{"compound": "cubic CdS (100)/orthorhombic PdP2O6 (010) stack", "method": "r²SCAN+rVV10", "minimum distance across the interface d_min [Å]": 2.31}
{"compound": "ThFe2SiC", "space_group": "Cmcm", "method": "DFT-r2SCAN", "site magnetic moment (max.) [μB]": 2.26, "volume magnetization μ0M [T]": 0.00, "Fermi-level spin polarization magnitude [%]": 0.00, "energy of the lowest non-ferromagnetic order relative to the ferromagnetic state [meV per magnetic atom]": -151}